## TaTiCrC in P3̄m1
LDA results
cell volume V (Z = 2): 99.03 Å³

## BaTiSi₃O₉ in P6̄c2
rigid-ion Morse (force field) results
cell volume V (Z = 2): 385.9 Å³
volume per atom: 13.78 Å³

## monoclinic double perovskite La₂MgHfO₆
HSE06 results
cell volume V (20 atoms): 262.6 Å³
volume per atom: 13.13 Å³

## Ba₃AlO₃NH₂ in Cmce
r2SCAN+rVV10 results
cell volume V (80 atoms): 1234 Å³

## Mg₃Cd₃Se₄Te₂ in P3m1
PBEsol results
cell volume V (12 atoms): 351.3 Å³

## Y3AuAl3 in C2/m
r2SCAN results
cell volume V (28 atoms): 656.6 Å³

## Li5Mn3As4 in P-43m
r2SCAN results
cell volume V: 215.3 Å³
number of formula units Z: 1
volume per atom: 17.94 Å³

## PdP₂O₆ in Pmna
PBEsol results
cell volume V: 247.2 Å³
number of formula units Z: 2